Computed values

RPBE run on BiSn(310) slab (No. 119) finished: surface energy = 0.22 J/m²
r2SCAN+SOC run on BiRh6Mg5(010) slab (No. 65), 6.6-Å-thick slab (remark: doubtful: it includes the strain energy of another functional's geometry) finished: surface energy = 1.80 J/m²
r2SCAN+rVV10 run on KInTe2 (I4/mcm), (100) surface finished: surface energy = 0.31 J/m²
DFT (PBEsol) run on GaCo4Sc5(101) slab (No. 123), 9.2-Å-thick slab finished: surface energy = 2.13 J/m²
r2SCAN meta-GGA run on AuMn(211) slab (No. 123) finished: surface energy = 1.32 J/m²
r2SCAN meta-GGA run on Ag2SrSi2(110) slab (No. 139) finished: surface energy = 1.01 J/m²
r2SCAN+rVV10 run on LaNi2In2 (I4/mmm), (110) surface, no spin finished: surface energy = 1.30 J/m²
r2SCAN meta-GGA run on Zr2In2CdS8(121) slab (No. 44) finished: surface energy = 0.42 J/m²
DFT (PBEsol) run on V3AgS6 (R-3), (11-20) surface, 10.9 Å film (remark: doubtful: the reference from which the result counts may be unsound) finished: surface energy = 0.30 J/m²
r2SCAN meta-GGA run on PdLa(001) slab (No. 63), terminated by PdLa over PdLa finished: surface energy = 1.02 J/m²
r2SCAN meta-GGA run on Ba3Bi3TaO12 (R-3m), (02-21) surface finished: surface energy = 0.69 J/m²
r2SCAN meta-GGA run on Sc6SiTe5 (C2/m), (010) surface, 6.1 Å film finished: surface energy = 0.64 J/m²
r2SCAN meta-GGA run on Sc7PtPdBi7Sr16O48(100) slab (No. 1) finished: surface energy = 1.27 J/m²
r2SCAN+rVV10 run on Sb2S3(101) slab (No. 11), terminated by S over Sb finished: surface energy = 0.20 J/m²
DFT (PBEsol) run on La17Sc6SbO36 (P1), (001) surface (remark: may be polar) finished: surface energy = 1.11 J/m²
WC run on ordered Ba0.5Sr0.5(10-10) slab (No. 164), 11.0-Å-thick slab (remark: doubtful: it includes the strain energy of another functional's geometry) finished: surface energy = 0.36 J/m²